Formula & Symmetry & Method & Result \\
\hline
Al$_{2}$Pt$_{9}$Hf & P4/mmm, tetragonal & DFT (r2SCAN) & interband imaginary permittivity ε″ at 0.5 eV 24; interband imaginary permittivity ε″ at 0.75 eV 31; interband imaginary permittivity ε″ at 1 eV 26; interband imaginary permittivity ε″ at 1.25 eV 24; interband imaginary permittivity ε″ at 1.5 eV 23; interband imaginary permittivity ε″ at 2 eV 34 \\
SnAg$_{3}$Sb & P2$_{1}$/m, monoclinic & DFT (r2SCAN) & interband imaginary permittivity ε″ at 0.5 eV 98; interband imaginary permittivity ε″ at 0.75 eV 65; interband imaginary permittivity ε″ at 1 eV 48; interband imaginary permittivity ε″ at 1.25 eV 39; interband imaginary permittivity ε″ at 1.5 eV 29; interband imaginary permittivity ε″ at 2 eV 18 \\
AlHfSi & Cmcm, orthorhombic & DFT (r2SCAN) & interband imaginary permittivity ε″ at 0.5 eV 32; interband imaginary permittivity ε″ at 0.75 eV 25; interband imaginary permittivity ε″ at 1 eV 18; interband imaginary permittivity ε″ at 1.25 eV 18; interband imaginary permittivity ε″ at 1.5 eV 18; interband imaginary permittivity ε″ at 2 eV 18 \\
AlAgTi & Imma, orthorhombic & DFT (r2SCAN) & interband imaginary permittivity ε″ at 0.5 eV 54; interband imaginary permittivity ε″ at 0.75 eV 46; interband imaginary permittivity ε″ at 1 eV 37; interband imaginary permittivity ε″ at 1.25 eV 26; interband imaginary permittivity ε″ at 1.5 eV 23; interband imaginary permittivity ε″ at 2 eV 16 \\
Cu$_{2}$Pd$_{5}$La$_{5}$ & C2/m, monoclinic & DFT (r2SCAN) & interband imaginary permittivity ε″ at 0.5 eV 87; interband imaginary permittivity ε″ at 0.75 eV 46; interband imaginary permittivity ε″ at 1 eV 29; interband imaginary permittivity ε″ at 1.25 eV 23; interband imaginary permittivity ε″ at 1.5 eV 19; interband imaginary permittivity ε″ at 2 eV 14 \\
TaFeNiPt & Pmmm & DFT (r2SCAN) & interband imaginary permittivity ε″ at 3 eV 24; interband imaginary permittivity ε″ at 5 eV 8.5 \\
Rh$_{5}$RuTa$_{6}$ & Immm, orthorhombic & DFT (r2SCAN) & interband imaginary permittivity ε″ at 0.5 eV 64; interband imaginary permittivity ε″ at 0.75 eV 28; interband imaginary permittivity ε″ at 1 eV 17; interband imaginary permittivity ε″ at 1.25 eV 15; interband imaginary permittivity ε″ at 1.5 eV 15; interband imaginary permittivity ε″ at 2 eV 23 \\
SnPt$_{2}$La & P6$_{3}$/mmc, hexagonal & DFT (r2SCAN) & interband imaginary permittivity ε″ at 0.5 eV 59; interband imaginary permittivity ε″ at 0.75 eV 27; interband imaginary permittivity ε″ at 1 eV 19; interband imaginary permittivity ε″ at 1.25 eV 12; interband imaginary permittivity ε″ at 1.5 eV 9.5; interband imaginary permittivity ε″ at 2 eV 8.1 \\
Hg$_{2}$SeS & P3m1, trigonal & r²SCAN+rVV10 & interband imaginary permittivity ε″ at 0.5 eV 4.0; interband imaginary permittivity ε″ at 0.75 eV 3.6; interband imaginary permittivity ε″ at 1 eV 3.2; interband imaginary permittivity ε″ at 1.25 eV 3.0; interband imaginary permittivity ε″ at 1.5 eV 3.0; interband imaginary permittivity ε″ at 2 eV 3.8 \\
GaZn$_{3}$Mg & P2$_{1}$/m, monoclinic & DFT (r2SCAN) & interband imaginary permittivity ε″ at 0.5 eV 72; interband imaginary permittivity ε″ at 0.75 eV 82; interband imaginary permittivity ε″ at 1 eV 69; interband imaginary permittivity ε″ at 1.25 eV 67; interband imaginary permittivity ε″ at 1.5 eV 59; interband imaginary permittivity ε″ at 2 eV 43 \\
YPd12In3 & P4/mmm & DFT (r2SCAN) & interband imaginary permittivity ε″ at 3 eV 12; interband imaginary permittivity ε″ at 5 eV 6.2 \\
Nb$_{4}$SiC$_{2}$As & P$\bar{6}$m2, hexagonal & DFT (r2SCAN) & interband imaginary permittivity ε″ at 3 eV 16; interband imaginary permittivity ε″ at 5 eV 11 \\
GaRh$_{3}$Sc$_{4}$ & P4/mmm, tetragonal & DFT (r2SCAN) & interband imaginary permittivity ε″ at 3 eV 9.4; interband imaginary permittivity ε″ at 5 eV 12 \\
Ta2NbGa & P4/mmm & DFT (r2SCAN) & interband imaginary permittivity ε″ at 0.5 eV 52; interband imaginary permittivity ε″ at 0.75 eV 39; interband imaginary permittivity ε″ at 1 eV 38; interband imaginary permittivity ε″ at 1.25 eV 39; interband imaginary permittivity ε″ at 1.5 eV 39; interband imaginary permittivity ε″ at 2 eV 31 \\
Ga$_{5}$AuSc$_{3}$ & P$\bar{6}$2m, hexagonal & DFT (r2SCAN) & interband imaginary permittivity ε″ at 0.5 eV 18; interband imaginary permittivity ε″ at 0.75 eV 22; interband imaginary permittivity ε″ at 1 eV 26; interband imaginary permittivity ε″ at 1.25 eV 22; interband imaginary permittivity ε″ at 1.5 eV 22; interband imaginary permittivity ε″ at 2 eV 31 \\
AlFeTi & Cmcm, orthorhombic & DFT (r2SCAN) & interband imaginary permittivity ε″ at 0.5 eV 46; interband imaginary permittivity ε″ at 0.75 eV 34; interband imaginary permittivity ε″ at 1 eV 31; interband imaginary permittivity ε″ at 1.25 eV 28; interband imaginary permittivity ε″ at 1.5 eV 24; interband imaginary permittivity ε″ at 2 eV 19 \\